{"compound": "AgTh₂", "space_group": "I4/mcm", "method": "DFT-r2SCAN", "energy above hull [meV/atom]": 16, "cohesive energy [eV/atom]": 4.98, "states at Fermi level [per eV per atom]": 1.24, "unenhanced Sommerfeld coefficient [mJ/(mol K²)]": 8.79, "density [g/cm³]": 11.3, "formation energy with spin-orbit coupling [eV/atom]": -0.069}
{"compound": "PtIr₃Sr₂Si₄", "space_group": "P4̄m2", "method": "DFT-r2SCAN", "energy above hull [meV/atom]": 98, "cohesive energy [eV/atom]": 5.80, "states at Fermi level [per eV per atom]": 0.53, "unenhanced Sommerfeld coefficient [mJ/(mol K²)]": 12.5, "density [g/cm³]": 9.93, "formation energy with spin-orbit coupling [eV/atom]": -0.862}